[r2SCAN with HSE06 band edges] ordered Sn0.875Ge0.125O2 in Immm, No. 71, Va_Ge center: lattice relaxation energy for electron capture by the +1 charge state = 0.60 eV, average vibrational quantum for electron capture by a centre of charge +1 = 65 meV, Huang–Rhys factor S (lower bound, electron capture, q = +1) = 9.3
[r2SCAN+rVV10 with HSE06 band edges] chalcopyrite silver selenogallate, Va_Ga center (remark: further charges may be stable): lattice relaxation energy for electron capture by the -1 charge state = 0.08 eV, FWHM at 300 K of the luminescence from electron capture by a centre of charge -1 = 0.16 eV
[r2SCAN+rVV10 with HSE06 band edges] SnGe7Te8 in R3m, interstitial Ge: lattice relaxation energy for electron capture by the -1 charge state = 0.11 eV, average vibrational quantum for electron capture by a centre of charge -1 = 13 meV, Huang–Rhys factor S (lower bound, electron capture, q = -1) = 8.4